{"compound": "cubic Ca3 Ir4 Si4", "space_group": "I-43m, cubic", "method": "r2SCAN meta-GGA", "volume of the unit cell [Å³]": 408.3, "number of formula units Z": 2}
{"compound": "cubic Co1 Ni1 Ti4", "space_group": "F-43m, cubic", "method": "GGA-PBE", "volume of the unit cell [Å³]": 1424, "number of formula units Z": 16, "volume per atom [Å³]": 14.83}
{"compound": "Ca3Ti3Cu4", "space_group": "Amm2", "method": "r2SCAN meta-GGA", "volume of the unit cell (40 atoms) [Å³]": 860.4, "volume per atom [Å³]": 21.51}
{"compound": "tetragonal Al1 In1 Li2 S4", "space_group": "I-42m, tetragonal", "method": "PET-MAD-S 1.6 (machine-learned potential)", "volume of the unit cell [Å³]": 337.2, "number of formula units Z": 2, "volume per atom [Å³]": 21.07}
{"compound": "orthorhombic Mo2 O11 V2", "space_group": "Imm2, orthorhombic", "method": "r2SCAN+rVV10", "volume of the unit cell [Å³]": 367.5, "number of formula units Z": 2, "volume per atom [Å³]": 12.25}
{"compound": "orthorhombic Cu5 P2", "space_group": "Ibam, orthorhombic", "method": "PET-OMAD-S (machine-learned potential)", "volume of the unit cell [Å³]": 338.6, "number of atoms in the cell": 28, "volume per atom [Å³]": 12.09}
{"compound": "Ti3Nb2N5", "space_group": "R-3m", "method": "PET-OMat-S (machine-learned potential)", "volume of the unit cell (hexagonal axes, Z = 3) [Å³]": 305.3}
{"compound": "tetragonal Mo1 O3", "space_group": "P4/nmm, tetragonal", "method": "PET-OMAD-S (machine-learned potential)", "volume of the unit cell [Å³]": 112.6, "number of atoms in the cell": 8}
{"compound": "tetragonal Ir3 Nb1 V2", "space_group": "P4/mmm, tetragonal", "method": "r2SCAN meta-GGA", "volume of the unit cell (6 atoms) [Å³]": 86.12, "volume per atom [Å³]": 14.35}
{"compound": "trigonal Al1 C1 Ta1 Zr1", "space_group": "P-3m1, trigonal", "method": "r2SCAN meta-GGA", "volume of the unit cell (8 atoms) [Å³]": 126.0, "volume per atom [Å³]": 15.75}
{"compound": "monoclinic Ca2 S4 Sn1", "space_group": "C2/m, monoclinic", "method": "r2SCAN+rVV10", "volume of the unit cell (14 atoms) [Å³]": 335.4}
{"compound": "rhombohedral Ba2 Mg17", "space_group": "R-3m, rhombohedral", "method": "GGA-PBE", "volume of the unit cell (hexagonal axes, 57 atoms) [Å³]": 1525, "volume per atom [Å³]": 26.75}